{"formula": "Mg2IrSi2", "sg": "C2/m", "xc": "DFT (r2SCAN)", "optical absorption per unit volume of a small spherical particle in water between 400 and 700 nm [μm²/μm³]": 13, "optical absorption per unit volume of a small spherical particle in water between 700 and 1350 nm [μm²/μm³]": 6.6}
{"formula": "LaYAgAu", "sg": "Amm2", "xc": "DFT (r2SCAN)", "optical absorption per unit volume of a small spherical particle in water between 400 and 700 nm [μm²/μm³]": 30, "optical absorption per unit volume of a small spherical particle in water between 700 and 1350 nm [μm²/μm³]": 5.5}
{"formula": "La2IrPdAs2O2", "sg": "P-4m2", "xc": "DFT (r2SCAN)", "optical absorption per unit volume of a small spherical particle in water between 400 and 700 nm [μm²/μm³]": 10, "optical absorption per unit volume of a small spherical particle in water between 700 and 1350 nm [μm²/μm³]": 16}
{"formula": "YMg3Cu3", "sg": "P6_3/m", "xc": "DFT (r2SCAN)", "optical absorption per unit volume of a small spherical particle in water between 400 and 700 nm [μm²/μm³]": 19, "optical absorption per unit volume of a small spherical particle in water between 700 and 1350 nm [μm²/μm³]": 3.3}
{"formula": "Ti3Pd2Al2", "sg": "R-3m", "xc": "DFT (r2SCAN)", "optical absorption per unit volume of a small spherical particle in water between 400 and 700 nm [μm²/μm³]": 15, "optical absorption per unit volume of a small spherical particle in water between 700 and 1350 nm [μm²/μm³]": 5.1}
{"formula": "C15 NbCo2", "sg": "Fd-3m", "xc": "DFT (r2SCAN)", "optical absorption per unit volume of a small spherical particle in water between 400 and 700 nm [μm²/μm³]": 10, "optical absorption per unit volume of a small spherical particle in water between 700 and 1350 nm [μm²/μm³]": 3.7}
{"formula": "ScMgRh4In2", "sg": "P4/mmm", "xc": "DFT (r2SCAN)", "optical absorption per unit volume of a small spherical particle in water between 400 and 700 nm [μm²/μm³]": 16, "optical absorption per unit volume of a small spherical particle in water between 700 and 1350 nm [μm²/μm³]": 5.0}
{"formula": "AgPtTe4", "sg": "C2/m", "xc": "r2SCAN+rVV10", "optical absorption per unit volume of a small spherical particle in water between 400 and 700 nm [μm²/μm³]": 18, "optical absorption per unit volume of a small spherical particle in water between 700 and 1350 nm [μm²/μm³]": 3.1}
{"formula": "SrLa5Au6", "sg": "Cmmm", "xc": "DFT (r2SCAN)", "optical absorption per unit volume of a small spherical particle in water between 400 and 700 nm [μm²/μm³]": 36, "optical absorption per unit volume of a small spherical particle in water between 700 and 1350 nm [μm²/μm³]": 7.3}
{"formula": "Ir6Ga5Al", "sg": "Immm", "xc": "DFT (r2SCAN)", "optical absorption per unit volume of a small spherical particle in water between 400 and 700 nm [μm²/μm³]": 14, "optical absorption per unit volume of a small spherical particle in water between 700 and 1350 nm [μm²/μm³]": 6.3}
{"formula": "Zr2Te3", "sg": "C2/m", "xc": "r2SCAN+rVV10", "optical absorption per unit volume of a small spherical particle in water between 400 and 700 nm [μm²/μm³]": 16, "optical absorption per unit volume of a small spherical particle in water between 700 and 1350 nm [μm²/μm³]": 7.6}
{"formula": "Au6Ga2Sn", "sg": "C2/m", "xc": "DFT (r2SCAN)", "optical absorption per unit volume of a small spherical particle in water between 400 and 700 nm [μm²/μm³]": 17, "optical absorption per unit volume of a small spherical particle in water between 700 and 1350 nm [μm²/μm³]": 2.5}
{"formula": "Y8C3O2", "sg": "C2/m", "xc": "DFT (r2SCAN)", "optical absorption per unit volume of a small spherical particle in water between 400 and 700 nm [μm²/μm³]": 20, "optical absorption per unit volume of a small spherical particle in water between 700 and 1350 nm [μm²/μm³]": 10}
{"formula": "InTa2Se4", "sg": "Imm2", "xc": "r2SCAN+rVV10", "optical absorption per unit volume of a small spherical particle in water between 400 and 700 nm [μm²/μm³]": 8.1, "optical absorption per unit volume of a small spherical particle in water between 700 and 1350 nm [μm²/μm³]": 3.5}
{"formula": "Y3Ru3Zn8", "sg": "Immm", "xc": "DFT (r2SCAN)", "optical absorption per unit volume of a small spherical particle in water between 400 and 700 nm [μm²/μm³]": 19, "optical absorption per unit volume of a small spherical particle in water between 700 and 1350 nm [μm²/μm³]": 3.9}
{"formula": "TaMo3B2C2", "sg": "Amm2", "xc": "DFT (r2SCAN)", "optical absorption per unit volume of a small spherical particle in water between 400 and 700 nm [μm²/μm³]": 10, "optical absorption per unit volume of a small spherical particle in water between 700 and 1350 nm [μm²/μm³]": 4.1}